Ni2 Rb1 S3 (R3̄m); DFT (r2SCAN); total magnetic moment per atom: 0.0 Bohr magnetons per atom
Ba1 O8 P2 Sr2 (R3̄m); r²SCAN+rVV10; total magnetic moment per atom: 0.0 Bohr magnetons per atom
CsLaS2 (R-3m); r²SCAN+rVV10; total magnetic moment per atom: 0.0 Bohr magnetons per atom
AuPO3 (R32); DFT-PBE; total magnetic moment per atom: 0.0 Bohr magnetons per atom
Ge3 Sc1 Y3 (R3c); DFT (r2SCAN); total magnetic moment per atom: 0.0 Bohr magnetons per atom
Ca2 N2 Nb1 (R3m); r²SCAN+rVV10; total magnetic moment per atom: 0.0 Bohr magnetons per atom
O6 Ra1 Sr1 Zr2 (P4/mmm); r²SCAN+rVV10; total magnetic moment per atom: 0.0 Bohr magnetons per atom
C14 Laves phase ThMn₂; DFT (r2SCAN); total magnetic moment per atom: 0.0 Bohr magnetons per atom
Cr1 K3 O8 (I4̄2m); DFT-PBE; total magnetic moment per atom: 0.0 Bohr magnetons per atom
Al2 Ru2 Si1 (P3̄m1); DFT (r2SCAN); total magnetic moment per atom: 0.0 Bohr magnetons per atom
O5 Sc1 V3 (Cm); r²SCAN+U (remark: the magnetic order is undecided); total magnetic moment per atom: 0.0 Bohr magnetons per atom
Sr2BiAlO6 (Fm-3m); DFT (r2SCAN); total magnetic moment per atom: 0.0 Bohr magnetons per atom